DFT results

At the N12 level, tetragonal Ir$_{4}$La$_{2}$GeSi$_{3}$ (#115) (-3.6% equibiaxial strain in (001)) shows a volume per atom of 17 A^3/atom.
According to r2SCAN+rVV10, monoclinic Tl$_{2}$BaNb$_{2}$O$_{7}$ (thallium barium niobium oxide) (#12) has a conduction-band effective mass of 0.73 m₀.
At the Boltzmann equation in r2SCAN+rVV10 level, tetragonal Zn$_{3}$GeP$_{2}$Se$_{2}$ (#122) shows a highest-to-lowest directional ratio of lattice thermal conductivity κ$_{l}$ at 300 K obtained by solving the BTE with r2SCAN force constants of 1.15, a lattice contribution to the thermal conductivity along the least conducting axis at 300 K, calculated by solving the BTE with the r²SCAN functional of 9.40 W/m·K, a r2SCAN Boltzmann-equation mean phonon linewidth relative to frequency at 300 K of 0.85 % and a r²SCAN+rVV10 κ$_{l}$,avg at T = 300 K of 10.3 W/m·K.
According to HSE06 + spin-orbit coupling, holes in monoclinic La$_{2}$GaAlO$_{6}$ (lanthanum gallium aluminum oxide) (#12) has a peak relaxation-time-normalized power factor at 300 K of 48 ×10¹⁰ W/(m K² s), a peak relaxation-time-normalized power factor at 600 K of 73 ×10¹⁰ W/(m K² s) and a peak relaxation-time-normalized power factor at 900 K of 79 ×10¹⁰ W/(m K² s).
At the r2SCAN meta-GGA level, monoclinic SrCuCrS$_{3}$ (strontium copper chromium sulfide) (#11) (for T = 600 K) shows a cubic anharmonic force as a percentage of the harmonic force at classical thermal displacements of 27, a Γ$_{4ph}$ as a percentage of Γ$_{total}$ for heat-carrying phonons of 15 and a percent of lattice heat conduction due to interband phonon tunneling of 17.
At the r2SCAN meta-GGA level, trigonal AgAuF$_{6}$ (silver gold fluoride) (#149) (remark: signs depend on the cell's orientation) shows a piezoelectric coefficient d$_{14}$ of 11.8 pC/N and a piezoelectric coefficient d$_{22}$ of -9.9 pC/N.
At the HSE06 hybrid DFT level, Y4N2Te2S (C2/m) shows a calculated minimum direct energy gap of 1.78 eV, a calculated SOC-corrected band gap of 1.51 eV and a calculated min. direct gap (incl. SOC) of 1.73 eV.
At the r2SCAN+rVV10 level, rhombohedral LaGaTe$_{2}$ (lanthanum gallium telluride) (#166) shows a K$_{0}$ of 32 GPa.
At the r2SCAN meta-GGA level, cubic Hf-Tc-Ir compound Hf$_{2}$TcIr (#225) shows a Bader partial charge averaged over Hf sites of 1.63 e, a Bader partial charge averaged over Tc sites of -1.07 e and a Bader partial charge averaged over Ir sites of -2.19 e.
At the r2SCAN+rVV10 level, triclinic C$_{2}$H$_{12}$F$_{6}$N$_{6}$Zr (#2) shows a number of 1s electrons per hydrogen atom in filled states of 0.5, a H 1s-band center vs. VBM (occupied states) of -7.18 eV, a number of 2p electrons per fluorine atom in filled states of 5.6 and a F 2p-band center vs. VBM (occupied states) of -3.16 eV.
At the r2SCAN+rVV10 shifted to the HSE06 gap level, rhombohedral CsGeBr$_{3}$ (#160) shows a calculated onset–gap separation (E$_{onset}$ − E$_{gap}$) of 0.12 eV, a threshold energy for direct absorption of 10 per micrometer of 2.50 eV, a linear absorption coefficient (direct transitions, 589 nm) of 5.7 per μm and an ideal PCE at 0.5 μm absorber thickness (direct transitions only) of 28.2 %.
According to r2SCAN+rVV10, monoclinic CsRbSe$_{2}$H$_{2}$ (#6) has a magnitude of e²qQ/h at the Rb site of 4.59 MHz and a highest nuclear quadrupole resonance frequency of rubidium of 2.30 MHz.
According to r2SCAN meta-GGA, rhombohedral Ta-Mn-Co compound Ta$_{2}$Mn$_{3}$Co (#166) has a Bader partial charge averaged over Ta sites of 0.76 e, a Bader partial charge averaged over Mn sites of -0.24 e and a Bader partial charge averaged over Co sites of -0.82 e.
At the r2SCAN meta-GGA level, Co2Au2GaSb (P-6m2) shows a density of states within about 0.2 eV of the Fermi energy of 0.731 states/eV per atom.
According to r2SCAN meta-GGA, monoclinic La-Ir-Pd-Sn compound LaIrPdSn$_{2}$ (#11) has a heat of formation of -0.8 eV atom⁻¹.
At the r2SCAN meta-GGA level, orthorhombic Mn$_{2}$ScBC (#63) shows an Im ε$_{inter}$ at ħω = 3 eV of 16 and an Im ε$_{inter}$ at ħω = 5 eV of 9.9.